Ag1 B2 O6 Ta1 (R-3, rhombohedral); HSE06; conventional cell volume (hexagonal axes, Z = 3): 346.5 Å³
O4 Si1 Sn1 (P2, monoclinic); PBE; conventional cell volume: 285.4 Å³; number of formula units Z: 3; volume per atom: 15.86 Å³
Li4 Os4 Pb1 Sn3 V4 (P-43m, cubic); HSE06; conventional cell volume (16 atoms): 236.2 Å³; volume per atom: 14.76 Å³
Bi1 Ir1 O6 Sc1 (R3, rhombohedral); HSE06; conventional cell volume (hexagonal axes, Z = 3): 366.9 Å³
Al2 Li1 Mg2 P1 Te4 (C2221, orthorhombic); r2SCAN; conventional cell volume (40 atoms): 1158 Å³
Ge3As6S (C2/m); r2SCAN+rVV10; conventional cell volume (80 atoms): 1974 Å³
Ca3MgN (Pm-3m); HSE06; conventional cell volume: 125.6 Å³; number of atoms in the cell: 5
ferroelectric LiNbO3 (R3c, rhombohedral); PBE; conventional cell volume (hexagonal axes, 30 atoms): 328.0 Å³
Mn5Fe5Si6 (Amm2); r2SCAN; conventional cell volume (32 atoms): 384.3 Å³
Co1 Ga2 Mn1 (P4/mmm, tetragonal); r2SCAN; conventional cell volume (4 atoms): 51.20 Å³; volume per atom: 12.80 Å³
C1 Nb5 Rh3 (P63/mcm, hexagonal); r2SCAN; conventional cell volume (18 atoms): 275.2 Å³
Hf1 S8 W1 (P422, tetragonal); PBE; conventional cell volume (Z = 1): 193.1 Å³
Br1 Cl1 (Cm, monoclinic); LDA; conventional cell volume (Z = 4): 226.2 Å³
Sc4SiSe3 (I4/mmm); r2SCAN; conventional cell volume (16 atoms): 327.0 Å³; volume per atom: 20.44 Å³
Cr2 F5 (C2/c, monoclinic); r2SCAN+rVV10; conventional cell volume: 346.9 Å³; number of formula units Z: 4
Hf2GeAs3 (P-4m2); LDA; conventional cell volume (Z = 1): 106.5 Å³; volume per atom: 17.75 Å³